Calculated properties

Crystal & Symmetry & Method & Result \\
\hline
CoRuSe$_4$ & P2$_1$/c & r²SCAN & unit-cell volume (Z = 2) 209.8 Å³ \\
KCl (potassium chloride) & - & PBEsol & unit-cell volume 241.0 Å³; number of atoms in the cell 8 \\
ThMn$_2$GeSi & I4mm & r²SCAN & unit-cell volume (10 atoms) 182.4 Å³; volume per atom 18.24 Å³ \\
Ba3Fe2O6 & Imm2 & r2SCAN+U & cell volume V 344.3 Å³; number of formula units Z 2; volume per atom 15.65 Å³ \\
MoW$_6$Al & P4/mmm & EAM (force field) & cell volume 129.9 Å³; number of formula units Z 1; volume per atom 16.23 Å³ \\
Au4ZnCd3 & R-3m & AM05 & unit cell volume (hexagonal axes) 417.1 Å³; number of atoms in the cell 24 \\
MnPdGe4 & I4/mcm & PBE & cell volume 400.3 Å³; number of formula units Z 4 \\
CdZn$_7$Ti$_8$N$_{16}$ & P1 & r2SCANh & unit cell volume 388.5 Å³; number of formula units Z 1 \\